{"formula": "KLiGeF₆", "sg": "F4̄3m", "xc": "r2SCAN", "volume [Å³ per atom]": 13.0}
{"formula": "zinc-blende BeTe", "case": "+0.75% equibiaxial strain in (001)", "xc": "PBE", "mean electronic relative permittivity": 7.524, "long-wavelength refractive index (mean over directions)": 2.743, "birefringence (extraordinary less ordinary index)": -0.017, "experiment": "unstrained BeTe (F-43m): refractive index 2.65 (at 589 nm); unstrained BeTe (zinc blende, F-43m): electronic permittivity 7 (298 K, infrared reflection)"}
{"formula": "shandite-type Pd₃Tl₂S₂", "xc": "r2SCAN+rVV10", "net moment [μB per atom]": 0.00}
{"formula": "LaSbSe", "sg": "P4/nmm", "xc": "r2SCAN+rVV10", "net moment [μB per atom]": 0.00}
{"formula": "TiMoGe", "sg": "P3m1", "xc": "PBEsol", "density of states within about 0.2 eV of the Fermi level [states/eV per atom]": 0.680, "mean Fermi velocity [10⁵ m/s]": 2.778, "shear modulus (Hill average) [GPa]": 24.85, "Young's modulus (Hill average) [GPa]": 70.78, "elastic constant C11 [GPa]": 197.5, "elastic constant C12 [GPa]": 123.4}
{"formula": "NaCl-type NaH", "xc": "HSE06", "theoretical band gap [eV]": 4.87}
{"formula": "Mg₄Al₃Ge₄", "sg": "C2/m", "xc": "r2SCAN", "volume [Å³ per atom]": 18.6}
{"formula": "Mg₂AgGe", "sg": "Fm3̄m", "xc": "r2SCAN", "net moment [μB per atom]": 0.00}
{"formula": "RbLuS₂", "sg": "P6₃/mmc", "xc": "r2SCAN+rVV10", "net moment [μB per atom]": 0.00}
{"formula": "VF₃", "sg": "C2/c", "xc": "r2SCAN", "net moment [μB per atom]": 0.00}
{"formula": "Ti₂CGa MAX phase", "sg": "P6₃/mmc", "xc": "r2SCAN", "volume [Å³ per atom]": 13.6}
{"formula": "K₄Na₂TeO₆", "sg": "P2₁/c", "xc": "r2SCAN", "net moment [μB per atom]": 0.00}
{"formula": "TiV2O7", "sg": "C2", "xc": "r2SCAN", "theoretical band gap [eV]": 2.46}
{"formula": "wurtzite ZnS", "sg": "P63mc", "case": "-1% biaxial strain in the (0001) plane", "xc": "HSE06@PBE", "theoretical smallest direct gap [eV]": 3.497, "experiment": "unstrained ZnS (2H, P63mc): band gap 3.91 eV (2 K, gap at Gamma)"}
{"formula": "NaCl-type BaS", "case": "-2% equibiaxial strain in (001)", "xc": "PBEsol", "density [g/cm³]": 4.565, "mean distance to the nearest neighbour [Å]": 3.107, "shortest distance from S to its first shell of neighbours [Å]": 3.107, "longest distance from S to its first shell of neighbours [Å]": 3.191, "strain normal to the (001) plane [%]": 0.650, "experiment": "unstrained BaS (Fm-3m): density 4.25 g/cm³ (given as specific gravity)"}
{"formula": "V2MoTc2Cl15", "sg": "C2", "xc": "r2SCAN+rVV10", "density [g/cm³]": 3.46, "energy above competing phases [meV/atom]": 6, "cohesive energy [eV/atom]": 3.79}
{"formula": "Li₅Ti₃O₈", "sg": "F222", "xc": "r2SCAN+U", "density [g/cm³]": 3.57, "energy above competing phases [meV/atom]": 2}
{"formula": "Na6Nb3SbO4(PO4)6", "sg": "P1", "xc": "HSE06", "theoretical band gap [eV]": 3.92}
{"formula": "perovskite BaHfS₃", "xc": "HSE06", "theoretical least direct gap [eV]": 1.67}
{"formula": "Ho₂ZnTiO₆", "sg": "P2₁/c", "xc": "r2SCAN", "remark": "without LO-TO splitting", "top optical phonon [cm⁻¹]": 696}
{"formula": "Ti2AlC MAX phase", "sg": "P63/mmc", "xc": "LDA", "volume [Å³ per atom]": 13.2}
{"formula": "YAgSn", "sg": "P6₃mc", "xc": "PET-OMAD-S (machine-learned potential)", "volume [Å³ per atom]": 22.9}
{"formula": "alpha-BeBr₂", "xc": "r2SCAN+D3(BJ)", "energy of formation [eV per atom]": -1.32, "experiment": "formation enthalpy -88.4 kcal/mol (298 K)"}
{"formula": "Na₃AlAs₂", "sg": "Ibam", "xc": "r2SCAN+rVV10", "energy of formation [eV per atom]": -0.65}